{"formula": "LaScRuO6", "sg": "P312", "xc": "r2SCAN meta-GGA", "La-5d N(E_F) per eV per La atom": 0.061, "La-4f N(E_F) per eV per La atom": 0.046, "Sc-3d N(E_F) per eV per Sc atom": 0.052, "Ru-4d N(E_F) per eV per Ru atom": 1.40, "O-2p N(E_F) per eV per O atom": 0.36}
{"formula": "monoclinic W2CoNi6", "sg": "C2/m", "xc": "r2SCAN meta-GGA", "W-5d N(E_F) per eV per W atom": 0.83, "Co-3d N(E_F) per eV per Co atom": 0.69, "Ni-3d N(E_F) per eV per Ni atom": 0.66}
{"formula": "tetragonal SrScSb", "sg": "P4/nmm", "xc": "r²SCAN+rVV10", "Sr-4d N(E_F) per eV per Sr atom": 0.58, "Sc-3d N(E_F) per eV per Sc atom": 0.91, "Sb-5s N(E_F) per eV per Sb atom": 0.010, "Sb-5p N(E_F) per eV per Sb atom": 0.064}
{"formula": "hexagonal NbMnSn4", "sg": "P6_222", "xc": "r2SCAN meta-GGA", "Nb-4d N(E_F) per eV per Nb atom": 0.75, "Mn-3d N(E_F) per eV per Mn atom": 0.53, "Sn-5s N(E_F) per eV per Sn atom": 0.041, "Sn-5p N(E_F) per eV per Sn atom": 0.34}
{"formula": "ScZrGa3", "sg": "Cmcm", "xc": "r2SCAN meta-GGA", "Sc-3d N(E_F) per eV per Sc atom": 0.70, "Zr-4d N(E_F) per eV per Zr atom": 0.87, "Ga-4s N(E_F) per eV per Ga atom": 0.015, "Ga-4p N(E_F) per eV per Ga atom": 0.18}
{"formula": "Cu2TaSe4", "sg": "P-42m", "xc": "r²SCAN+rVV10", "Cu-3d N(E_F) per eV per Cu atom": 0.52, "Ta-5d N(E_F) per eV per Ta atom": 0.13, "Se-4p N(E_F) per eV per Se atom": 0.73}
{"formula": "V4AuSiC2", "sg": "P-6m2", "xc": "r2SCAN meta-GGA", "V-3d N(E_F) per eV per V atom": 0.97, "Au-5d N(E_F) per eV per Au atom": 0.21, "Si-3p N(E_F) per eV per Si atom": 0.29, "C-2p N(E_F) per eV per C atom": 0.064}
{"formula": "tetragonal YNi2As2", "sg": "I4/mmm", "xc": "r2SCAN meta-GGA", "Y-4d N(E_F) per eV per Y atom": 0.34, "Ni-3d N(E_F) per eV per Ni atom": 0.39, "As-4s N(E_F) per eV per As atom": 0.023, "As-4p N(E_F) per eV per As atom": 0.19}
{"formula": "cubic HfZrRhCu", "sg": "F-43m", "xc": "r2SCAN meta-GGA", "Hf-5d N(E_F) per eV per Hf atom": 0.93, "Zr-4d N(E_F) per eV per Zr atom": 1.03, "Rh-4d N(E_F) per eV per Rh atom": 0.49, "Cu-3d N(E_F) per eV per Cu atom": 0.15}
{"formula": "orthorhombic LaScGa", "sg": "Pnma", "xc": "r2SCAN meta-GGA", "La-5d N(E_F) per eV per La atom": 0.16, "La-4f N(E_F) per eV per La atom": 0.015, "Sc-3d N(E_F) per eV per Sc atom": 0.17, "Ga-4s N(E_F) per eV per Ga atom": 0.002, "Ga-4p N(E_F) per eV per Ga atom": 0.041}
{"formula": "orthorhombic Zr2Ni2Cu", "sg": "Immm", "xc": "r2SCAN meta-GGA", "Zr-4d N(E_F) per eV per Zr atom": 1.12, "Ni-3d N(E_F) per eV per Ni atom": 0.35, "Cu-3d N(E_F) per eV per Cu atom": 0.12}
{"formula": "monoclinic RhPd2Pt6", "sg": "C2/m", "xc": "r2SCAN meta-GGA", "Rh-4d N(E_F) per eV per Rh atom": 1.70, "Pd-4d N(E_F) per eV per Pd atom": 1.09, "Pt-5d N(E_F) per eV per Pt atom": 1.25}
{"formula": "Sr5YIn6", "sg": "Immm", "xc": "r2SCAN meta-GGA", "Sr-4d N(E_F) per eV per Sr atom": 0.34, "Y-4d N(E_F) per eV per Y atom": 0.70, "In-5s N(E_F) per eV per In atom": 0.050, "In-5p N(E_F) per eV per In atom": 0.44}
{"formula": "rhombohedral Ca2Au5Zn12", "sg": "R-3m", "xc": "r2SCAN meta-GGA", "Ca-3d N(E_F) per eV per Ca atom": 0.57, "Au-5d N(E_F) per eV per Au atom": 0.064, "Zn-3d N(E_F) per eV per Zn atom": 0.006}
{"formula": "tetragonal Nb5GaSi2", "sg": "I4/mcm", "xc": "r2SCAN meta-GGA", "Nb-4d N(E_F) per eV per Nb atom": 0.38, "Ga-4s N(E_F) per eV per Ga atom": 0.007, "Ga-4p N(E_F) per eV per Ga atom": 0.043, "Si-3p N(E_F) per eV per Si atom": 0.064}
{"formula": "hexagonal dibarium silicide", "sg": "P-62m", "xc": "r2SCAN meta-GGA", "Ba-5d N(E_F) per eV per Ba atom": 0.013, "Si-3p N(E_F) per eV per Si atom": 0.025}